Calculated properties

Formula, Symmetry, Functional, Result
WTl2Cl4Br2, "C2/m, no. 12", PBEsol, volume of the conventional unit cell 478.9 Å³; number of formula units Z 2
Li8S3O, Pm-3m, optB88-vdW, volume of the conventional unit cell (12 atoms) 166.6 Å³; volume per atom 13.89 Å³